## CuCd2GaTe4 (I-4)
r2SCAN+rVV10 results
formation energy per atom: -0.4 eV per atom

## C₁₆H₁₀N₄ (P2₁/c, no. 14)
r2SCAN+rVV10 results
formation energy per atom: 0.1 eV per atom

## MnCoNi₁₀ (C2/m, no. 12)
MACE-MPA-0 (machine-learned potential) results
formation energy per atom: 0.0 eV per atom

## AuAl0.476In1.524 (Fm-3m), random alloy
r2SCAN results
formation energy per atom: -0.3 eV per atom